Calculated properties

Ru2RhAl3 in No. 164 by DFT (r2SCAN) -> volume of the unit cell (Z = 1) 79.27 Å³
NaBaP3O9 in P212121 by DFT (r2SCAN) -> volume of the conventional unit cell (Z = 4) 788.5 Å³
K2CuIrH6 in No. 164 by PBEsol0+SOC -> cell volume 136.0 Å³, number of formula units Z 1
NbI5 in P-1 by HSE06+D3 -> unit-cell volume 431.6 Å³, number of formula units Z 2
LaTaN2O in No. 57 by DFT (r2SCAN) -> cell volume V 263.8 Å³, number of formula units Z 4
BaSc2As2 in No. 139 by optB86b-vdW -> conventional cell volume (10 atoms) 262.2 Å³
Mg5Au2Zn in No. 55 by DFT (r2SCAN) -> volume of the conventional unit cell 291.8 Å³, number of formula units Z 2
geikielite (magnesium metatitanate) by r²SCAN+rVV10 -> volume of the unit cell (hexagonal axes) 304.8 Å³, number of atoms in the cell 30